Calculated properties

Ti3C2Si MAX phase was studied in PET-MAD-S 1.6 (machine-learned potential), where its cell volume (12 atoms) equals 145.0 Å³.
Within MACE-MPA-0+D3(BJ) (machine-learned potential), N1 Se2 (Im-3) is found to have a volume of the conventional unit cell of 958.2 Å³ and a number of atoms in the cell of 36.
Within DFT-PBEsol, In1 N3 Sc2 (I4/mmm) is found to have a unit cell volume (Z = 2) of 140.3 Å³ and a volume per atom of 11.69 Å³.
Within SCAN, Ag1 Al1 S4 Si1 (I-4) is found to have a cell volume V of 305.5 Å³, a number of formula units Z of 2 and a volume per atom of 21.82 Å³.
Au6Cd7F2 (Immm) was studied in r2SCAN+rVV10, where its volume of the conventional unit cell (30 atoms) equals 525.6 Å³.
Mg5 S2 Se2 Te1 (I-4m2) was studied in DFT-PBE, where its unit-cell volume equals 531.7 Å³, its number of formula units Z equals 2 and its volume per atom equals 26.59 Å³.
Ag1 In1 Pd1 Pt1 (I4/mmm) was studied in r2SCAN+SOC, where its unit-cell volume equals 268.0 Å³ and its number of atoms in the cell equals 16.
Within PET-MAD-S 1.6 (machine-learned potential), Li3LaPSb (P3m1) is found to have a volume of the conventional unit cell of 122.4 Å³, a number of formula units Z of 1 and a volume per atom of 20.40 Å³.
Al3 As4 Ga3 Sb2 (Cm) was studied in SevenNet-0 (machine-learned potential), where its cell volume (Z = 2) equals 613.9 Å³ and its volume per atom equals 25.58 Å³.
FeNiZnPb (P4mm) was studied in DFT-PBEsol, where its conventional cell volume (Z = 1) equals 60.23 Å³.
Within EAM (force field), fct PtFe is found to have a volume of the unit cell of 25.69 Å³, a number of atoms in the cell of 2 and a volume per atom of 12.84 Å³.
Within DFT-r2SCAN, Ba1 O4 Rb2 (I-42d) is found to have a volume of the conventional unit cell of 601.2 Å³ and a number of formula units Z of 4.
Within MACE-MPA-0 (machine-learned potential), B2 Ca1 Ge1 O6 (R-3) is found to have a volume of the unit cell (hexagonal axes) of 310.3 Å³, a number of formula units Z of 3 and a volume per atom of 10.34 Å³.
Ca1 Sn2 Zn1 (Cmc2_1) was studied in DFT-r2SCAN, where its volume of the unit cell equals 854.1 Å³ and its number of atoms in the cell equals 32.
La2NiSi3 (P-62m) was studied in DFT-r2SCAN, where its unit cell volume (18 atoms) equals 370.7 Å³.
Within PET-OMat-S (machine-learned potential), SrAl2Si2 (P-3m1) is found to have a cell volume of 114.4 Å³ and a number of atoms in the cell of 5.
Within DFT-r2SCAN, O6 Sc1 Zr5 (P-62m) is found to have a cell volume V (Z = 1) of 153.7 Å³.
Within DFT-PBEsol, Au2O in the cuprite structure is found to have a unit cell volume of 103.0 Å³ and a number of formula units Z of 2.
B2 CoSi was studied in DFT-PBEsol, where its unit cell volume (Z = 1) equals 20.88 Å³.
Ag1 As2 Ce1 (P4/nmm) was studied in r2SCAN+rVV10, where its unit-cell volume (8 atoms) equals 170.6 Å³ and its volume per atom equals 21.33 Å³.
Within r2SCAN-L, 1T-VSe2 (P-3m1) is found to have a cell volume V of 64.77 Å³, a number of formula units Z of 1 and a volume per atom of 21.59 Å³.
Within DFT-HSE06, Cd2 Cu1 Ga1 S4 (I-4) is found to have a unit cell volume (Z = 2) of 352.0 Å³.
Within DFT-r2SCAN, Y2Pd3AuSn4 (P-4m2) is found to have a unit cell volume of 219.2 Å³, a number of atoms in the cell of 10 and a volume per atom of 21.92 Å³.
Pb1 Se5 Sr4 (I4/mmm) was studied in DFT-r2SCAN, where its cell volume equals 613.5 Å³ and its number of atoms in the cell equals 20.